[r²SCAN] CaAu6Ga [#123]: plasma frequency = 4.90 eV, rms Fermi velocity = 7.51 ×10⁵ m/s, resistivity times mean free path = 17.5 ×10⁻¹⁶ Ω m², lowest plasma frequency = 3.90 eV, highest plasma frequency = 5.33 eV, resistivity times mean free path along best axis = 15.6 ×10⁻¹⁶ Ω m²
[r2SCAN+rVV10 with HSE06 band edges] anti-Ruddlesden–Popper Ca4Bi2O(001) covered by CsCl-type ThTe(100) (remark: this method failed a lab check: a barrier's change between two metals on one substrate): electron barrier = 0.0330 eV, hole barrier = 0.890 eV
[r2SCAN+rVV10] Sr2Ag2SbP [P-6m2], at 600 K: cubic forces at classical thermal displacements percent of harmonic = 30, four phonon percent of heat carrying phonons scattering = 21, tunnelling percent of conductivity = 14
[PET-MAD-S 1.6+D3(BJ) (machine-learned potential)] Ga7As3Sb4 [R3m]: bulk modulus = 58 GPa